orthorhombic niobium monoboride (010)/rhombohedral Bi2Te2Se(0001) stack | r2SCAN+rVV10 (remark: this method failed a lab check: work of separation) | ideal work of separation: 2.44 J/m2
Cs2TlZn2F7 (space group I4/mmm) | r2SCAN | electric field gradient V_zz at Zn: -3.09 ×10²¹ V/m² | asymmetry parameter η of the Zn EFG tensor: 0.00 | abs(C_Q) for Zn: 9.11 MHz | highest ν_NQR(Zn): 2.73 MHz
MnSeO4 (space group Pnma) | r2SCAN+U | convex hull distance ΔE_hull: 61 meV/atom | density: 4.04 g/cm³; vs experimental value: density = 4.157 g/cm³ (β, ZnSO4 type, X-ray density)
CsAgCeBr6 (space group P-31c) | r2SCAN+rVV10 | ⟨q_Bader⟩(Cs): 0.88 e | ⟨q_Bader⟩(Ag): 0.56 e | ⟨q_Bader⟩(Ce): 2.06 e | ⟨q_Bader⟩(Br): -0.58 e